DFT results

We ran r²SCAN on AsPRh [P2$_{1}$/c, monoclinic] and found that its electric field gradient (EFG) V$_{zz}$ at phosphorus nuclei is 4.11 ×10²¹ V/m² and its asymmetry parameter of the electric field gradient at P is 0.87.
When AlPtTiW$_{5}$ [Pmm2, orthorhombic] is calculated with MACE-MPA-0 (machine-learned potential), the modulus of rigidity (Hill average) is 119.4 GPa, the E$_{VRH}$ is 315.5 GPa, the maximum phonon frequency at Γ (simulation cell) is 339.2 1/cm, the Poisson's ratio (Voigt–Reuss–Hill average) is 0.321, the longitudinal sound velocity v$_{l}$ (polycrystalline) is 5.373 km s⁻¹ and the shear sound speed (polycrystalline) is 2.756 km s⁻¹.
When C$_{12}$La$_{21}$Mn$_{8}$Si$_{7}$ [Fm$\bar{3}$m, cubic] is calculated with r²SCAN, the g(E$_{F}$) is 0.45 per eV per atom.
When Tb on Mg's site in Mg5Se4S [Immm] (site 4i at 0 0 0.41, in the growth that favours it most) is calculated with r²SCAN with HSE06 band edges, the formation energy (E$_{F}$ = E$_{g}$/2) is -0.58 eV.
We ran r²SCAN on AgMgSn$_{2}$Sr [I$\bar{4}$m2, tetragonal] (uniaxial strain ∥ [001]: -1.5%) and found that its wavenumber of the lowest-lying optical phonon at the Brillouin zone centre (negative if imaginary) is 37.66 1/cm.
We ran r²SCAN on CoIr$_{8}$Rh$_{2}$ [C2/m, monoclinic] and found that its net magnetization is 0.00 μB per atom.
When nitrogen at the selenium position in Ag$_{2}$GaInSe$_{4}$ [I$\bar{4}$, tetragonal] is calculated with DD-RSH-CAM, the charge-state transition level (0/1−) referenced to the VBM is 0.46 eV and the charge-state transition level (0/1−) under the CBM is 1.14 eV.
When CdMg$_{4}$Rh [P4/mmm, tetragonal] is calculated with PET-OMAD-S (machine-learned potential) (remark: doubtful: it relaxed to a cell whose proportions differ from the given one's by over 8%), the wavenumber of the lowest-lying optical phonon at the Brillouin zone centre (negative if imaginary) is 66.45 1/cm.
We ran r²SCAN+U on CeMoO$_{6}$Zr [P4$_{2}$nm, tetragonal] and found that its Curie point T$_{c}$ is 33 K, its T$_{MFA}$ is 41 K, its T$_{CW}$ is 41 K, its bandwidth of spin-wave excitations is 17 meV, its magnon stiffness is 63 meV Å² and its exchange stiffness A is 0.42 pJ/m.
We ran r²SCAN+rVV10 on MoSSe [P$\bar{3}$m1, trigonal] (temp. 300 K) and found that its median group velocity of heat-carrying phonons along the direction of lowest thermal conductivity is 1.4 km s⁻¹ and its τ$_{median}$ of heat carriers along the axis of smallest κ is 72 ps.
When Am$_{2}$LiO$_{6}$Ru [P2$_{1}$/c, monoclinic] is calculated with r²SCAN, the net magnetization is 0.90 μB per atom.
When Bi5S7 [C2/m] is calculated with r²SCAN+rVV10, the CIELAB lightness L* is 71, the CIELAB a* (+ red, − green) is -1, the colour coordinate b* is -7 and the colour coordinate C* (CIELAB) is 7.